First-principles data

Task: estimate the r²SCAN+rVV10 result for the monoclinic MgWO4 (11-1)/hexagonal CuI (10-10) interface.
Answer: ideal work of separation (W_sep) 0.234 J/m², shortest interatomic distance across the interface 2.11 angstrom and interfacial dipole energy -0.375 eV

Q: What does DFT-r2SCAN give for Al2ZnAg5 (space group Pbam, #55)?
A: The interband imaginary permittivity ε″ at 0.5 eV is 35, the interband imaginary permittivity ε″ at 0.75 eV is 22, the interband imaginary permittivity ε″ at 1 eV is 15, the interband imaginary permittivity ε″ at 1.25 eV is 20, the interband imaginary permittivity ε″ at 1.5 eV is 24 and the interband imaginary permittivity ε″ at 2 eV is 24.

Q: What does DFT-r2SCAN give for Mo2V2Ti (space group Cmcm, #63) (remark: metallic, and in good metals electrons carry most of the heat)?
A: The B/G is 4.41, the longitudinal sound velocity is 5.75 km/s, the transverse sound velocity is 2.40 km/s, the Debye sound velocity vD is 2.71 km/s, the Debye temp. is 330 K and the minimum lattice thermal conductivity is 0.98 W m-1 K-1.

Q: What does r²SCAN+rVV10 with HSE06 band edges give for a Sc monovacancy (V_Sc) in ScPSe3S (space group P-1, #2)?
A: The charge-state transition level (1-/2-) referenced to the VBM is 1.55 eV, the charge-state transition level (1-/2-) under the CBM is 0.45 eV, the charge-state transition level (2-/3-) referenced to the VBM is 1.71 eV and the charge-state transition level (2-/3-) under the CBM is 0.29 eV.

Q: What does DFT-r2SCAN give for IrLaGe (space group P63/mmc, #194)?
A: The occupation n_5d per La atom is 2.0, the barycentre of the filled part of the La 5d band referenced to the Fermi energy is -2.63 eV, the occupation n_4f per La atom is 0.2, the barycentre of the filled part of the La 4f band referenced to the Fermi energy is -1.82 eV, the occupation n_5d per Ir atom is 8.1 and the barycentre of the filled part of the Ir 5d band referenced to the Fermi energy is -2.71 eV.

Q: What does DFT-r2SCAN give for rock salt VN?
A: The V 3d partial density of states at the Fermi level per eV per V atom is 1.31 and the N 2p partial density of states at the Fermi level per eV per N atom is 0.26.

Q: What does DFT-r2SCAN give for Pd3Zn5 (space group Cmmm)?
A: The bulk modulus is 141 GPa.

Q: What does r²SCAN with HSE06 band edges give for Si-site As (As_Si) in thortveitite-type Y2Si2O7?
A: The charge-state transition level (1+/1-) referenced to the VBM is 3.82 eV, the charge-state transition level (1+/1-) under the CBM is 2.77 eV, the charge-state transition level (1-/3-) referenced to the VBM is 5.86 eV and the charge-state transition level (1-/3-) under the CBM is 0.74 eV.

Q: What does r²SCAN+rVV10 give for PuInNa2Br8 (space group P2/m, #10)?
A: The net magnetization is 0.00 μB per atom.

Task: estimate the r²SCAN with HSE06 band edges result for a Ge-on-Cu antisite (Ge_Cu) in orthorhombic CdCu2GeS4 (in the growth regime where the defect forms most readily) (remark: further charges may be stable).
Answer: defect formation enthalpy with the Fermi energy at midgap 1.61 eV

Task: estimate the r²SCAN+rVV10 result for β-HgCu2I4.
Answer: B/G 2.55, longitudinal sound velocity 2.47 km/s, transverse sound velocity 1.25 km/s, Debye sound velocity vD 1.40 km/s, Debye temp. 131 K and minimum lattice thermal conductivity 0.27 W m-1 K-1

Task: estimate the DFT-r2SCAN result for a dilute Ru dopant in Al7Cu2Co (space group P4/mnc, #128) (remark: it replaces Co; with a chemical potential of -1.28 eV for the replaced atom).
Answer: E_sol relative to the pure solute element -2.16 eV

Q: What does r²SCAN+rVV10 give for PdAgTl2Cl6 (space group I4/m, #87)?
A: The net magnetization is 0.08 μB per atom.

Task: estimate the r²SCAN+rVV10 result for La2MgSb4 (space group P-4m2).
Answer: spectral reflectance R(λ) at 450 nm 45 %, spectral reflectance R(λ) at 550 nm 39 %, spectral reflectance R(λ) at 633 nm 37 % and spectral reflectance R(λ) at 650 nm 36 %

Q: What does DFT-r2SCAN give for PrRuSnH2 (space group P63/mmc)?
A: The mass per unit volume is 7.76 g/cm^3, the energy relative to competing phases is 12 meV atom⁻¹ and the electronic density of states at the Fermi level N(EF) is 0.44 per eV per atom.

Task: estimate the DFT-r2SCAN result for Al3ZnHf2 (space group P63/mmc, #194).
Answer: interband imaginary permittivity ε″ at 3 eV 19 and interband imaginary permittivity ε″ at 5 eV 11

Q: What does DFT-r2SCAN give for IrB (space group P63mc, #186)?
A: The mass per unit volume is 12.85 g/cm^3, the energy relative to competing phases is 355 meV atom⁻¹, the cohesive energy per atom is 6.53 eV per atom and the electronic density of states at the Fermi level N(EF) is 0.21 per eV per atom.

Task: estimate the r²SCAN+U result for GaFeNiMgO5 (space group Cm, #8).
Answer: elastic shear modulus 37 GPa and Young modulus 99 GPa

Q: What does DFT-r2SCAN give for ZnCaF4 (space group P21/c, #14)?
A: The E_hull is 40 meV atom⁻¹, the cohesive energy per atom is 4.56 eV per atom and the mass per unit volume is 4.06 g/cm^3.

Q: What does DFT-r2SCAN give for In2Ru3Nb2 (space group R-3m, #166)?
A: The spectral reflectance R(λ) at 450 nm is 53 %, the spectral reflectance R(λ) at 550 nm is 50 %, the spectral reflectance R(λ) at 633 nm is 51 % and the spectral reflectance R(λ) at 650 nm is 51 %.

Task: estimate the DFT-r2SCAN result for Al3NaRb2F12 (space group R-3m, #166).
Answer: m* of holes parallel to the (001) plane 15 m_0 and effective mass of holes in the c direction 6.8 m_0

Q: What does DFT-r2SCAN give for Cu4SrBa3O8 (space group Cm, #8) ((010) in-plane biaxial strain of +2%)?
A: The unit-cell parameter a is 7.914 angstrom, the b-axis lattice constant is 7.944 angstrom, the c is 8.589 angstrom, the mass per unit volume is 5.577 g/cm^3, the mean nearest-neighbour distance is 2.096 angstrom and the minimum first-shell coordination distance d_min of Cu is 1.889 angstrom.

Task: estimate the HSE06 with spin–orbit coupling result for electrons in SeS (space group C2).
Answer: maximum power factor divided by relaxation time at 300 K 18 ×10¹⁰ W/(m K² s), maximum power factor divided by relaxation time at 600 K 45 ×10¹⁰ W/(m K² s) and maximum power factor divided by relaxation time at 900 K 78 ×10¹⁰ W/(m K² s)

Q: What does DFT-r2SCAN give for PbRb2O3 (space group Pnma, #62)?
A: The formation enthalpy is -1.35 eV per atom.

Task: estimate the PET-MAD-S 1.6 (machine-learned potential) result for GaCu4Y5 (space group P4/mmm, #123) (uniaxially strained by +2.4% along [001], zero transverse strain).
Answer: strain energy per atom 4.134 meV atom⁻¹ and uniaxial stress σ (positive in tension) 2.559 GPa

Task: estimate the r²SCAN+rVV10 result for corundum-type In2O3 (space group R-3c, #167).
Answer: formation enthalpy -1.89 eV per atom
In the lab, In2O3 (R-3c) shows a formation enthalpy of -925.92 kJ/mol (α, 298 K).

Q: What does r²SCAN with spin–orbit coupling give for RuCoY (space group Imma, #74)?
A: The m_orb(Co) for M ∥ b is 0.074 Bohr magnetons.

Q: What does r²SCAN with spin–orbit coupling give for electrons in Cs2Al2Si3O10 (space group Fdd2)?
A: The Seebeck coefficient S at T = 900 K and doping concentration 1e+18 cm⁻³ is -536 μV K⁻¹, the Seebeck coefficient S at T = 900 K and doping concentration 1e+19 cm⁻³ is -339 μV K⁻¹ and the Seebeck coefficient S at T = 900 K and doping concentration 1e+20 cm⁻³ is -157 μV K⁻¹.

Q: What does r²SCAN+rVV10 give for NiLa6Te2 (space group P-62m, #189)?
A: The g(EF) is 0.97 per eV per atom.

Q: What does PBEsol+DMFT give for Zn2CoFeZr8 (space group I4/mmm, #139)?
A: The maximum dynamically screened moment of a d shell in the paramagnetic state is 0.582 Bohr magnetons, the maximum instantaneous local moment of a d shell is 1.772 Bohr magnetons and the quasiparticle mass enhancement is 1.483.

Task: estimate the r²SCAN with spin–orbit coupling result for hole carriers in PdTl2Se2 (space group Pbam, #55) (remark: The undoped crystal's own electrons and holes change the coefficient by 10 μV/K or more up to 10²⁰ per cm³ at 300 K, up to 10²⁰ at 600 K and up to 10²¹ at 900 K, and the second set's often at heavier doping and lower temperature too. Those values, of which some even have their sign reversed, hang on the overlap, and on giving electrons and holes the same relaxation time. r2SCAN can close a real gap. HSE06 gives these bands a gap of 0.11 eV).
Answer: Seebeck coefficient S at T = 900 K and doping concentration 1e+18 cm⁻³ -50 μV K⁻¹, Seebeck coefficient S at T = 900 K and doping concentration 1e+19 cm⁻³ -48 μV K⁻¹, Seebeck coefficient S at T = 900 K and doping concentration 1e+20 cm⁻³ -30 μV K⁻¹ and Seebeck coefficient S at T = 900 K and doping concentration 1e+21 cm⁻³ 69 μV K⁻¹

Task: estimate the GFN1-xTB (tight binding) result for PbGe9 (space group I-4m2) (-0.5% biaxial strain in the (100) plane).
Answer: density of states N(E) averaged over approximately EF ± 0.2 eV 0.081 states/eV per atom, strain energy per atom 0.394 meV atom⁻¹ and mean in-plane normal stress in the tension-positive convention -0.455 GPa